GaZn$_2$NiSr in Imm2
functional: DFT-r2SCAN
absorption of a small sphere in water (400 to 700 nm): 22 μm²/μm³
absorption of a small sphere in water (700 to 1350 nm): 5.9 μm²/μm³